Computed values

When orthorhombic O3 Pt1 Sr2 (Immm) is calculated with r2SCAN, the m*_DOS (electrons) is 3.4 mₑ, the electron effective density of states (Nc) at room temperature is 1.6e+20 cm^-3, the energy distance from the lowest conduction band to the next is 2.24 eV, the effective mass (holes) is 1.6 mₑ, the density-of-states mass md* for holes is 5.1 mₑ and the valence-band effective DOS at room temperature is 2.9e+20 cm^-3. We ran r2SCAN+rVV10 on C6H12PON3 (R3m) and found that its m*_DOS (electrons) is 1.7 mₑ, its electron effective density of states (Nc) at room temperature is 5.7e+19 cm^-3, its energy distance from the lowest conduction band to the next is 0.83 eV, its effective mass (holes) is 2.6 mₑ, its density-of-states mass md* for holes is 4.4 mₑ and its valence-band effective DOS at room temperature is 2.3e+20 cm^-3.